SbSe₂ (C2/m) (starting from the C2/m structure) was studied in r2SCAN+D3(BJ), where its closest interatomic contact involving antimony equals 2.598 angstrom.